formula	symmetry	case	functional	remark	result
La2TiO5	No. 62	valence-band holes	HSE06 with spin–orbit coupling	-	thermoelectric power (TEP) at 600 K with doping of 1e+18 per cubic centimetre 762 μV/K; thermoelectric power (TEP) at 600 K with doping of 1e+19 per cubic centimetre 564 μV/K; thermoelectric power (TEP) at 600 K with doping of 1e+20 per cubic centimetre 365 μV/K; thermoelectric power (TEP) at 600 K with doping of 1e+21 per cubic centimetre 166 μV/K
Na2Pb2Ge2O7	No. 147	-	DFT (r2SCAN)	-	average electron effective mass 0.53 m0
NbNi3Zn2	P4/mmm	-	DFT (r2SCAN)	-	4d-projected local density of states at the Fermi level per eV per niobium atom 0.88; 3d-projected local density of states at the Fermi level per eV per nickel atom 0.48; 3d-projected local density of states at the Fermi level per eV per zinc atom 0.008
Sr2ScF7	No. 14	-	DFT (r2SCAN)	-	K/μ 2.04; P-wave velocity V_P 5.44 km s⁻¹; S-wave velocity V_S 2.97 km s⁻¹; average sound speed v_avg 3.31 km s⁻¹; Debye temperature 413 K; minimum lattice thermal conductivity 1.1 W m⁻¹ K⁻¹
Pd4Pt4Te	No. 139	-	DFT (r2SCAN)	-	ω_p 4.49 eV; v_F,rms 3.78 ×10⁵ m/s; ρ_0λ product 10.2 ×10⁻¹⁶ Ω m²; plasma frequency along the direction where it is lowest 4.18 eV; highest plasma frequency ω_p in any direction 5.05 eV; ρ_0λ along the best axis 7.90 ×10⁻¹⁶ Ω m²
DyCuOSe	No. 129	n-type conduction	hybrid DFT (HSE06)	-	thermoelectric power (TEP) at room temperature with doping of 1e+18 per cubic centimetre -320 μV/K; thermoelectric power (TEP) at room temperature with doping of 1e+19 per cubic centimetre -142 μV/K; thermoelectric power (TEP) at room temperature with doping of 1e+20 per cubic centimetre -40 μV/K
K3OI	Pm-3m	Tm on K's site	hybrid DFT (HSE06)	further charges may be stable; 4f levels left out	(2+/+) charge transition level above the VBM 1.52 eV; (2+/+) charge transition level below the CBM 0.85 eV; (+/0) charge transition level above the VBM 1.78 eV; (+/0) charge transition level below the CBM 0.60 eV
Ti3O3N2	Cm	-	DFT (r2SCAN)	-	Fröhlich coupling constant α for electrons 1.48; conduction-band polaron binding energy 135 meV; averaged LO-phonon energy E_LO 90 meV